Calculated properties

Task: estimate the r2SCAN result for Ag4Au3In2 (P-1).
Answer: mean Bader basin volume (Ag) 17.1 Å³, mean Bader basin volume (Au) 20.7 Å³ and mean Bader basin volume (In) 17.0 Å³